Computed values

Q: What does MACE-MPA-0 (machine-learned potential) give for Al4HfNbC5 (R3m, rhombohedral)?
A: The conventional cell volume (hexagonal axes) is 386.6 Å³, the number of formula units Z is 3 and the volume per atom is 11.71 Å³.

Q: What does r2SCAN give for NaZnH3 (C2/c, monoclinic)?
A: The unit-cell volume is 482.8 Å³, the number of atoms in the cell is 40 and the volume per atom is 12.07 Å³.

Task: estimate the r2SCAN result for Pb4SnSSe4 (R3m, rhombohedral).
Answer: unit cell volume (hexagonal axes, 30 atoms) 853.5 Å³

Task: estimate the r2SCAN result for CoNi5 (C2/m).
Answer: cell volume V (Z = 2) 126.5 Å³

Task: estimate the r2SCAN+U result for VO(SO4) (Cc).
Answer: volume of the unit cell 338.2 Å³ and number of formula units Z 4

Q: What does r2SCAN give for TiV2CN2 (P63/mmc, hexagonal)?
A: The volume of the conventional unit cell is 108.0 Å³ and the number of atoms in the cell is 12.

Task: estimate the rVV10 result for C10H4As2S2 (P21/c).
Answer: volume of the unit cell 453.3 Å³, number of atoms in the cell 36 and volume per atom 12.59 Å³

Q: What does PBEsol give for NiCuSb2 (P-3m1)?
A: The unit cell volume (4 atoms) is 71.43 Å³ and the volume per atom is 17.86 Å³.

Task: estimate the r2SCAN result for Ti3CoAu (Cmcm, orthorhombic).
Answer: unit-cell volume (Z = 4) 310.4 Å³

Task: estimate the MACE-MPA-0 (machine-learned potential) result for Ta5Mo4Co (P4/mmm, tetragonal).
Answer: unit cell volume (10 atoms) 164.0 Å³

Task: estimate the PBEsol result for InAlB2Sb4 (Cm, monoclinic).
Answer: volume of the unit cell (16 atoms) 391.8 Å³

Task: estimate the r2SCAN result for Ba2ZnSeO6 (Fm-3m, cubic).
Answer: volume of the conventional unit cell (Z = 4) 508.1 Å³